Computed values

We ran PET-MAD-S 1.6 (machine-learned potential) on InGa<sub>3</sub>As<sub>3</sub>N (Pm) (+3.6% uniaxial strain along [001]) and found that its min. optical phonon freq. at Γ (imag. as negative) is 62.22 cm⁻¹.
When AgSn<sub>2</sub>P<sub>3</sub> (Cc) is calculated with PET-OMat-S (machine-learned potential), the min. optical phonon freq. at Γ (imag. as negative) is 34.85 cm⁻¹.
We ran r2SCAN meta-GGA on Hg<sub>3</sub>S<sub>2</sub>Se (P6<sub>3</sub>mc) and found that its min. optical phonon freq. at Γ (imag. as negative) is 15.17 cm⁻¹.
We ran MACE-MPA-0 (machine-learned potential) on Ta<sub>2</sub>Li (P2<sub>1</sub>/m) and found that its min. optical phonon freq. at Γ (imag. as negative) is 52.28 cm⁻¹.
When L21 ScCo<sub>2</sub>Sn (at 20 GPa) is calculated with HISS (remark: doubtful), the min. optical phonon freq. at Γ (imag. as negative) is 200.4 cm⁻¹.
When KLiPdCl<sub>6</sub> (P312) (-2.4% biaxial strain in the (11-20) plane) is calculated with r2SCAN meta-GGA, the min. optical phonon freq. at Γ (imag. as negative) is 43.88 cm⁻¹, the one-third of the trace of the high-frequency dielectric tensor is 3.391 and the polarization-averaged long-wavelength refractive index is 1.842.
When dhcp Al (P63/mmc) (+1.5% biaxial strain in the (0001) plane) is calculated with PET-MAD-S 1.6 (machine-learned potential), the min. optical phonon freq. at Γ (imag. as negative) is 89.65 cm⁻¹.
When Ba<sub>2</sub>SCl<sub>2</sub> (P-3m1) is calculated with PET-OMat-S+D3(BJ) (machine-learned potential), the min. optical phonon freq. at Γ (imag. as negative) is 62.81 cm⁻¹.
We ran PET-OMAD-S (machine-learned potential) on Ta<sub>2</sub>W<sub>3</sub>Pb (Cmmm) and found that its min. optical phonon freq. at Γ (imag. as negative) is 44.77 cm⁻¹.
We ran r2SCAN meta-GGA on CaVZnF<sub>6</sub> (P312) (+1.2% biaxial strain in the (0001) plane) and found that its min. optical phonon freq. at Γ (imag. as negative) is 113.1 cm⁻¹.
When Sn<sub>4</sub>PbSi<sub>3</sub> (R3m) (on the lattice of Sn4GeSi3) is calculated with DFT (PBEsol), the min. optical phonon freq. at Γ (imag. as negative) is 18.51 cm⁻¹.
When Ca<sub>2</sub>RhGaN (P4/mmm) is calculated with r2SCAN meta-GGA, the min. optical phonon freq. at Γ (imag. as negative) is 23.93 cm⁻¹.
When wurtzite CdTe (P6<sub>3</sub>mc) (-1% uniaxial strain along [0001]) is calculated with HSE06 hybrid DFT, the min. optical phonon freq. at Γ (imag. as negative) is 29.59 cm⁻¹.
We ran r2SCAN meta-GGA on TiAl<sub>2</sub> (Cmmm) (+4.5% shear strain between [100] and [001]) and found that its min. optical phonon freq. at Γ (imag. as negative) is 224.0 cm⁻¹.
We ran r2SCAN meta-GGA on monoclinic ZnWO<sub>4</sub> (-2.4% uniaxial strain along [001]) and found that its min. optical phonon freq. at Γ (imag. as negative) is 86.83 cm⁻¹, its one-third of the trace of the high-frequency dielectric tensor is 4.862 and its polarization-averaged long-wavelength refractive index is 2.205. Measurements on unstrained ZnWO4 (P2/c) find a refractive index of 2.2.
When InGaAlP3 (Cmc21) is calculated with r2SCAN meta-GGA, the min. optical phonon freq. at Γ (imag. as negative) is 56.14 cm⁻¹, the directionally averaged lattice thermal conductivity κ<sub>L</sub> at 300 K is 32.24 W/mK and the isotropic average of the lattice thermal conductivity tensor at 300 K in the absence of isotopic disorder is 32.51 W/mK.
We ran PET-MAD-S 1.6 (machine-learned potential) on RuGe<sub>2</sub> (C2/m) (+1% uniaxial strain along [100]) and found that its min. optical phonon freq. at Γ (imag. as negative) is 104.1 cm⁻¹.
When CrMn<sub>2</sub>Ni (Fm-3m) (+1.2% biaxial strain in the (001) plane) is calculated with DFT (PBEsol) (remark: doubtful), the min. optical phonon freq. at Γ (imag. as negative) is 220.5 cm⁻¹.
When BaIn<sub>2</sub>O<sub>4</sub> (Fd-3m) (at 3 GPa) is calculated with r2SCAN meta-GGA, the min. optical phonon freq. at Γ (imag. as negative) is 97.14 cm⁻¹, the one-third of the trace of the high-frequency dielectric tensor is 3.999, the polarization-averaged long-wavelength refractive index is 2.000 and the optical birefringence (extraordinary minus ordinary) is 0.000.
When InGa<sub>6</sub>As<sub>7</sub> (I-4m2) is calculated with PET-MAD-S 1.6 (machine-learned potential), the min. optical phonon freq. at Γ (imag. as negative) is 43.32 cm⁻¹, the directionally averaged lattice thermal conductivity κ<sub>L</sub> at 300 K is 20.55 W/mK, the in-plane (⊥ c) lattice thermal conductivity at 300 K is 24.37 W/mK and the isotropic average of the lattice thermal conductivity tensor at 300 K in the absence of isotopic disorder is 20.84 W/mK.
We ran r2SCAN meta-GGA on RbAlPH (P6<sub>3</sub>mc) (+1.5% biaxial strain in the (0001) plane) and found that its min. optical phonon freq. at Γ (imag. as negative) is 63.03 cm⁻¹.
We ran r2SCAN meta-GGA on RbLiSnCl<sub>6</sub> (P312) (at 1 GPa) and found that its min. optical phonon freq. at Γ (imag. as negative) is 49.65 cm⁻¹, its one-third of the trace of the high-frequency dielectric tensor is 2.641, its polarization-averaged long-wavelength refractive index is 1.625 and its optical birefringence (extraordinary minus ordinary) is -0.070.
We ran DFT (PBEsol) on Sr<sub>2</sub>CdSb<sub>2</sub> (Cmc2<sub>1</sub>) (+1% uniaxial strain along [001]) and found that its min. optical phonon freq. at Γ (imag. as negative) is 50.87 cm⁻¹.
When Zn<sub>3</sub>BN<sub>3</sub> (P4/mmm) is calculated with DFT-LDA, the min. optical phonon freq. at Γ (imag. as negative) is 80.54 cm⁻¹.